## ordered Zr0.5Ti0.5Pt3 [P6_3/mmc]
r2SCAN results
Zr 4d electron count per atom (filled states): 2.9
DOS-weighted average of E − EF over occupied Zr 4d states: -3.96 eV
Ti 3d electron count per atom (filled states): 2.7
DOS-weighted average of E − EF over occupied Ti 3d states: -3.29 eV
Pt 5d electron count per atom (filled states): 9.0
DOS-weighted average of E − EF over occupied Pt 5d states: -3.92 eV

## Y4N2S3 [C2/m]
r2SCAN results
Y 4d electron count per atom (filled states): 1.6
occupied Y 4d band center relative to the valence band maximum: -2.27 eV
N 2p electron count per atom (filled states): 4.1
occupied N 2p band center relative to the valence band maximum: -1.20 eV
S 3p electron count per atom (filled states): 4.8
occupied S 3p band center relative to the valence band maximum: -2.57 eV

## C6H7NO2 [P-1]
r²SCAN+rVV10 results
N 2p electron count per atom (filled states): 3.6
occupied N 2p band center relative to the valence band maximum: -3.50 eV

## Cu3NiY4 [Pm]
r2SCAN results
Y 4d electron count per atom (filled states): 2.2
DOS-weighted average of E − EF over occupied Y 4d states: -1.85 eV
Ni 3d electron count per atom (filled states): 8.9
DOS-weighted average of E − EF over occupied Ni 3d states: -1.79 eV
Cu 3d electron count per atom (filled states): 9.7
DOS-weighted average of E − EF over occupied Cu 3d states: -3.39 eV

## PtSr2 [Pnnm]
r2SCAN results
Pt 5d electron count per atom (filled states): 9.6
DOS-weighted average of E − EF over occupied Pt 5d states: -2.73 eV

## In3Pd2CoMg3 [P-62m]
r2SCAN results
In 5p electron count per atom (filled states): 2.7
DOS-weighted average of E − EF over occupied In 5p states: -3.09 eV

## AlZn2Au4Mg [R-3m]
r2SCAN results
Au 5d electron count per atom (filled states): 9.7
DOS-weighted average of E − EF over occupied Au 5d states: -5.45 eV
Zn 3d electron count per atom (filled states): 10
DOS-weighted average of E − EF over occupied Zn 3d states: -8.02 eV
Al 3p electron count per atom (filled states): 2.9
DOS-weighted average of E − EF over occupied Al 3p states: -4.61 eV

## La2Mg4RuPt [Amm2]
r2SCAN results
La 5d electron count per atom (filled states): 2.6
DOS-weighted average of E − EF over occupied La 5d states: -1.98 eV
La 4f electron count per atom (filled states): 0.2
DOS-weighted average of E − EF over occupied La 4f states: -1.57 eV
Ru 4d electron count per atom (filled states): 7.8
DOS-weighted average of E − EF over occupied Ru 4d states: -1.87 eV

## VRhAl2 [P4/mmm]
r2SCAN results
V 3d electron count per atom (filled states): 4.0
DOS-weighted average of E − EF over occupied V 3d states: -1.72 eV
Rh 4d electron count per atom (filled states): 8.5
DOS-weighted average of E − EF over occupied Rh 4d states: -3.50 eV
Al 3p electron count per atom (filled states): 2.2
DOS-weighted average of E − EF over occupied Al 3p states: -4.07 eV

## LaInO3 [Imma]
r2SCAN results
La 5d electron count per atom (filled states): 1.2
occupied La 5d band center relative to the valence band maximum: -2.23 eV
La 4f electron count per atom (filled states): 0.2
occupied La 4f band center relative to the valence band maximum: -1.50 eV
In 5s electron count per atom (filled states): 0.5
occupied In 5s band center relative to the valence band maximum: -4.89 eV

## WBeZn2N4 [Pmn2_1]
r2SCAN results
Zn 3d electron count per atom (filled states): 9.9
occupied Zn 3d band center relative to the valence band maximum: -5.46 eV
W 5d electron count per atom (filled states): 3.5
occupied W 5d band center relative to the valence band maximum: -3.85 eV
N 2p electron count per atom (filled states): 4.4
occupied N 2p band center relative to the valence band maximum: -2.82 eV

## CrB-type GaLu
r2SCAN results
Lu 5d electron count per atom (filled states): 2.0
DOS-weighted average of E − EF over occupied Lu 5d states: -1.99 eV
Lu 4f electron count per atom (filled states): 14
DOS-weighted average of E − EF over occupied Lu 4f states: -4.93 eV
Ga 4s electron count per atom (filled states): 1.0
DOS-weighted average of E − EF over occupied Ga 4s states: -6.45 eV

## In2BaTe4 [Cccm]
r²SCAN+rVV10 results
Ba 5p electron count per atom (filled states): 6.0
occupied Ba 5p band center relative to the valence band maximum: -12.90 eV
In 5s electron count per atom (filled states): 1.1
occupied In 5s band center relative to the valence band maximum: -5.47 eV
In 5p electron count per atom (filled states): 1.7
Te 5s electron count per atom (filled states): 1.8

## Na2In2(HPO4)4·H2O [P-1]
r2SCAN results
P 3p electron count per atom (filled states): 1.1
occupied P 3p band center relative to the valence band maximum: -4.96 eV
O 2p electron count per atom (filled states): 5.0
occupied O 2p band center relative to the valence band maximum: -2.74 eV

## ordered Hf0.5Ti0.5Pd2Zn [P4/mmm]
r2SCAN results
Hf 5d electron count per atom (filled states): 3.0
DOS-weighted average of E − EF over occupied Hf 5d states: -3.13 eV
Ti 3d electron count per atom (filled states): 2.8
DOS-weighted average of E − EF over occupied Ti 3d states: -2.24 eV
Pd 4d electron count per atom (filled states): 9.3
DOS-weighted average of E − EF over occupied Pd 4d states: -3.75 eV

## V3Sb(PO4)4 [Pm]
r²SCAN+U results
V 3d electron count per atom (filled states): 3.0
occupied V 3d band center relative to the valence band maximum: -2.46 eV
Sb 5s electron count per atom (filled states): 1.8
occupied Sb 5s band center relative to the valence band maximum: -6.43 eV
Sb 5p electron count per atom (filled states): 1.3
occupied Sb 5p band center relative to the valence band maximum: -6.17 eV

## Zn5Pd2Y4 [P2/m]
r2SCAN results
Y 4d electron count per atom (filled states): 2.4
DOS-weighted average of E − EF over occupied Y 4d states: -2.03 eV
Pd 4d electron count per atom (filled states): 9.3
DOS-weighted average of E − EF over occupied Pd 4d states: -3.63 eV
Zn 3d electron count per atom (filled states): 10
DOS-weighted average of E − EF over occupied Zn 3d states: -7.27 eV

## Sr3FeGe2O9 [P-3m1]
r²SCAN+U results
O 2p electron count per atom (filled states): 5.1
DOS-weighted average of E − EF over occupied O 2p states: -2.36 eV

## LaPtGe2 [Immm]
r2SCAN results
La 5d electron count per atom (filled states): 2.2
DOS-weighted average of E − EF over occupied La 5d states: -2.94 eV
La 4f electron count per atom (filled states): 0.2
DOS-weighted average of E − EF over occupied La 4f states: -2.01 eV
Pt 5d electron count per atom (filled states): 8.9
DOS-weighted average of E − EF over occupied Pt 5d states: -3.96 eV

## C12H16Br2N2Na2O7S2 [C2]
r²SCAN+rVV10 results
C 2p electron count per atom (filled states): 2.9
occupied C 2p band center relative to the valence band maximum: -4.73 eV
O 2p electron count per atom (filled states): 4.9
occupied O 2p band center relative to the valence band maximum: -3.66 eV
N 2p electron count per atom (filled states): 3.8
occupied N 2p band center relative to the valence band maximum: -2.75 eV

## Cr2VO5 [I41/amd]
r²SCAN+U results
Cr 3d electron count per atom (filled states): 4.1
occupied Cr 3d band center relative to the valence band maximum: -3.49 eV
V 3d electron count per atom (filled states): 3.0
occupied V 3d band center relative to the valence band maximum: -4.52 eV
O 2p electron count per atom (filled states): 4.9
occupied O 2p band center relative to the valence band maximum: -4.94 eV

## C12H8N2O6U [Cc]
r²SCAN+rVV10 results
N 2p electron count per atom (filled states): 3.5
occupied N 2p band center relative to the valence band maximum: -3.80 eV
H 1s electron count per atom (filled states): 0.7
occupied H 1s band center relative to the valence band maximum: -5.42 eV
U 6d electron count per atom (filled states): 1.7
occupied U 6d band center relative to the valence band maximum: -3.44 eV

## C15H9BrClF4IO3 [P-1]
r²SCAN+rVV10 results
I 5p electron count per atom (filled states): 4.1
occupied I 5p band center relative to the valence band maximum: -3.30 eV
Br 4p electron count per atom (filled states): 5.0
occupied Br 4p band center relative to the valence band maximum: -1.98 eV
Cl 3p electron count per atom (filled states): 5.6
occupied Cl 3p band center relative to the valence band maximum: -1.35 eV

## CeGdAs [I4/mmm]
r2SCAN results
Ce 5d electron count per atom (filled states): 2.5
DOS-weighted average of E − EF over occupied Ce 5d states: -1.86 eV
Ce 4f electron count per atom (filled states): 1.2
DOS-weighted average of E − EF over occupied Ce 4f states: -0.43 eV
Gd 5d electron count per atom (filled states): 2.1
DOS-weighted average of E − EF over occupied Gd 5d states: -2.31 eV

## BaCaAsI [R3m]
r²SCAN+rVV10 results
I 5p electron count per atom (filled states): 5.7
occupied I 5p band center relative to the valence band maximum: -3.51 eV

## BiLa2NF [I-4m2]
r2SCAN results
La 5d electron count per atom (filled states): 1.5
DOS-weighted average of E − EF over occupied La 5d states: -3.25 eV
La 4f electron count per atom (filled states): 0.2
DOS-weighted average of E − EF over occupied La 4f states: -2.18 eV
Bi 6s electron count per atom (filled states): 1.8
DOS-weighted average of E − EF over occupied Bi 6s states: -10.27 eV

## Co4Yb5Si14 [P2_1/c]
r2SCAN results
Yb 5d electron count per atom (filled states): 2.3
DOS-weighted average of E − EF over occupied Yb 5d states: -4.01 eV
Yb 4f electron count per atom (filled states): 13.6
DOS-weighted average of E − EF over occupied Yb 4f states: -0.56 eV
Co 3d electron count per atom (filled states): 8.0
DOS-weighted average of E − EF over occupied Co 3d states: -2.19 eV

## KAc5Se8 [I-4]
r²SCAN+rVV10 results
K 3p electron count per atom (filled states): 6.0
occupied K 3p band center relative to the valence band maximum: -12.81 eV
Ac 6d electron count per atom (filled states): 1.8
Ac 5f electron count per atom (filled states): 0.5
occupied Ac 5f band center relative to the valence band maximum: -2.45 eV
Se 4p electron count per atom (filled states): 4.6

## Mg4CuO5 [I4/mmm]
r²SCAN+U results
Cu 3d electron count per atom (filled states): 9.2
DOS-weighted average of E − EF over occupied Cu 3d states: -4.57 eV
O 2p electron count per atom (filled states): 5.5
DOS-weighted average of E − EF over occupied O 2p states: -4.27 eV

## BiCmV2O8 [I-4m2]
r2SCAN results
Bi 6s electron count per atom (filled states): 1.8
occupied Bi 6s band center relative to the valence band maximum: -7.90 eV
Bi 6p electron count per atom (filled states): 1.1
occupied Bi 6p band center relative to the valence band maximum: -4.42 eV
Cm 6d electron count per atom (filled states): 1.1
ε_6d − E_VBM (Cm, occupied states): -3.25 eV

## Ir6SrSi4 [P-6m2]
r2SCAN results
Ir 5d electron count per atom (filled states): 8.1
DOS-weighted average of E − EF over occupied Ir 5d states: -3.35 eV
Si 3p electron count per atom (filled states): 2.8
DOS-weighted average of E − EF over occupied Si 3p states: -4.82 eV

## AuLaSb [P3m1]
r²SCAN+rVV10 results
Sb 5s electron count per atom (filled states): 1.6
DOS-weighted average of E − EF over occupied Sb 5s states: -10.02 eV
Sb 5p electron count per atom (filled states): 3.7
DOS-weighted average of E − EF over occupied Sb 5p states: -3.25 eV